DFT results

RPA+ on r2SCAN's orbitals gives interstitial boron (B_i) diffusion in α-quartz GeO2 (+3 charge state) (remark: r2SCAN's barrier changed by +0.32 eV from the smaller supercell to the larger, so it may not be converged in the cell's size; this method missed its lab check) an Em along [0 0 1] of 0.84 eV.
r2SCAN + spin-orbit coupling gives CrGeON [Pmc2_1, orthorhombic] a Cr orbital moment for magnetization along the c axis of -0.023 μB and a local orbital moment on Cr for spin quantisation along the a axis of -0.018 μB.
r2SCAN+rVV10 predicts that Sn2GeO6 [Pbcn, orthorhombic] has a calculated energy band gap of 2.37 eV.
r2SCAN predicts that AgP2 [P21/c] has an electron effective mass of 0.46 m_e.
PET-OMat-S (machine-learned potential) predicts that ZrTiNb2N2 (zirconium titanium niobium nitride) [Pm, monoclinic] has a lowest optical phonon frequency at Γ (imaginary shown as negative) of 115.9 cm^-1.
r2SCAN predicts that SrNb2As2 (strontium niobium arsenide) [I4/mmm, tetragonal] has an unscreened Drude plasma energy of 3.88 eV, a lowest principal unscreened plasma frequency of 2.18 eV, a lowest plasmon energy of 16.62 eV, a total solar absorptance of an opaque surface of 54 %, a luminous transmittance of a 10 nm thick film of 29 % and a hyperbolic window width of 0.36 eV.
r2SCAN+rVV10 predicts that Tl2InUTe4 (thallium indium uranium telluride) [P2/m, monoclinic] has an abs(m_spin) on U (SOC) of 2.34 μB.
PBEsol predicts that the Sc-Co-Ga compound ScCo6Ga6 [Immm, orthorhombic] has a mean atomic volume of 12.8 Å³ per atom.
r2SCAN+rVV10 gives Ba2InSe4 (barium indium selenide) [P-1, triclinic] a nearest-neighbour Se–Se distance of 2.39 Å, an In–Se nearest-neighbor distance of 2.52 Å and a Ba–Se nearest-neighbor distance of 3.23 Å.
r2SCAN+rVV10 gives a (001)-oriented surface of BaLaAlTe4 (barium lanthanum aluminum telluride) [P2_1/m, monoclinic] (terminated by Ba over Te) a perpendicular relaxation of the outermost barium atoms away from the slab's central plane of -0.35 Å.
r2SCAN+U predicts that olivine LiFeAsO4 [Pnma, orthorhombic] has a ⟨q_Bader⟩(Li) of 0.91 e, a ⟨q_Bader⟩(Fe) of 1.52 e, a ⟨q_Bader⟩(As) of 2.77 e and a ⟨q_Bader⟩(O) of -1.30 e.
r2SCAN gives 99Ru Mössbauer spectroscopy of Ba3LuRuIrO9 [P6_3mc, hexagonal] a δ(Ru) relative to metallic Ru of 0.01 mm/s, a Mössbauer quadrupole coupling of ruthenium of 0.21 mm/s, a zz component of the Ru electric-field-gradient tensor in its principal axis system of 2.73 ×10²¹ V/m² and a ruthenium electric field gradient (EFG) asymmetry parameter of 0.14.
HSE06 predicts that C14H18Ag2Br4N2 [P21/c] has a calculated energy band gap of 3.03 eV.
PBEsol predicts that a neutral sulfur vacancy defect in Cu3TaS3Te [R3m, rhombohedral] (32-atom supercell, elemental reference states) has an energy of formation of 4.15 eV.
r2SCAN+U and HSE06 gives CeB4O6(OH)2Cl [Cc] a position of the strongest infrared absorption band of 1392 cm^-1, an integrated molar absorption coefficient of the strongest IR band of 1804 km/mol, a total integrated IR intensity of 13763 km/mol and a maximum polar LO phonon wavenumber of 3652 cm^-1.
LDA gives the Ti-Ru-Cu compound Ti3Ru2Cu [P4/mmm, tetragonal] a calculated energy band gap of 0.00 eV.
HSE06 + spin-orbit coupling gives BaAgAs (barium silver arsenide) [P6_3/mmc, hexagonal] an undoped a-axis Seebeck coefficient at 600 K of 158 μV K⁻¹, an undoped a-axis Seebeck coefficient at 900 K of 129 μV K⁻¹, a thermopower S (undoped, c direction, 300 K) of -242 μV K⁻¹, a thermopower S (undoped, c direction, 600 K) of 62 μV K⁻¹ and a thermopower S (undoped, c direction, 900 K) of 110 μV K⁻¹.
r2SCAN+rVV10 gives PaHSeBr [R3m, rhombohedral] a Pa–H nearest-neighbor distance of 2.27 Å, a Pa–Se nearest-neighbor distance of 2.85 Å and a H–Br nearest-neighbor distance of 2.94 Å.
r2SCAN+rVV10 predicts that amorphous Sn71Si29 oxide (remark: a learned potential made the glass) has an electronic dielectric constant of 3.55 and a static relative permittivity of 11.0.
r2SCAN predicts that Ru2HfSi (ruthenium hafnium silicide) [Fm-3m, cubic] has an averaged LO-phonon energy ELO of 37 meV.
r2SCAN predicts that the (130) surface of MgGaF5 [C2221] (ending in F over F and Ga) has an energy of filled surface states above the top of the valence band of 1.51 eV and a directionally averaged tensile surface stress of 0.3 N/m.
r2SCAN predicts that Ca2TiO4 (calcium titanium oxide) [Pnma, orthorhombic] has a B0 of 91 GPa.
r2SCAN shifted to the HSE06 gap gives Rh2O3 [R-3c] a refractive index in the long-wavelength limit of 3.20, a high-frequency dielectric constant of 10.2, an index of refraction at 589 nm of 3.61, a birefringence in the long-wavelength limit of 0.103, a birefringence at 589 nm of 0.166 and an optical absorption edge at 1 μm⁻¹ (direct transitions only) of 2.71 eV.
r2SCAN gives As on Si's site next to interstitial C in diamond cubic Si [Fd-3m] a (+1/0) defect level above the top of the valence band of 0.45 eV and a (0/−1) defect level above the top of the valence band of 0.58 eV.
r2SCAN predicts that Y(TeO3)Br [Pnma, orthorhombic] has an E above hull of 0.0 meV per atom, an atomization energy per atom of 4.95 eV atom⁻¹, a crystal density of 4.68 g/cc and a ΔEf with SOC of -2.234 eV atom⁻¹.
HSE06 gives ZnZrF6 (zinc zirconium fluoride) [R-3, rhombohedral] a calculated energy band gap of 8.50 eV.
r2SCAN+rVV10 predicts that C13H16ClN3O2S [P-1, triclinic] has a C 2p orbital occupancy per atom of 2.7, a DOS-weighted average of E − E_VBM over occupied C 2p states of -5.27 eV, a H 1s orbital occupancy per atom of 0.6, a DOS-weighted average of E − E_VBM over occupied H 1s states of -6.08 eV, an O 2p orbital occupancy per atom of 4.9 and a DOS-weighted average of E − E_VBM over occupied O 2p states of -3.84 eV.
r2SCAN+rVV10 predicts that CsMgInAs2 (cesium magnesium indium arsenide) [C2/m, monoclinic] has an E_f of -0.66 eV atom⁻¹.
r2SCAN gives K5TcO6 (potassium technetium oxide) [C2/m, monoclinic] an E_f of -1.68 eV atom⁻¹.
HSE06 + spin-orbit coupling predicts that electrons in C14H8Ag2N8 [P-1] has a S (300 K, doping 1e+18 cm⁻³) of -551 μV K⁻¹, a S (300 K, doping 1e+19 cm⁻³) of -354 μV K⁻¹, a S (300 K, doping 1e+20 cm⁻³) of -170 μV K⁻¹ and a S (300 K, doping 1e+21 cm⁻³) of -48 μV K⁻¹.
r2SCAN predicts that KSi2N3 [Cmc21] (at 300 K) has a heat-carrier mean free path (median) of 160 nm, a thermal-conductivity-weighted median phonon group velocity of 5.3 km s⁻¹ and a median relaxation time τ of the heat carriers of 28 ps.
r2SCAN+rVV10 predicts that BaBi2F12 (barium bismuth fluoride) [P1, triclinic] has an elastic constant C11 of 30.6 GPa, an elastic constant C12 of 13.2 GPa, an elastic constant C13 of 12.2 GPa, an elastic constant C22 of 38.6 GPa, an elastic constant C23 of 22.1 GPa and an elastic constant C33 of 41.5 GPa.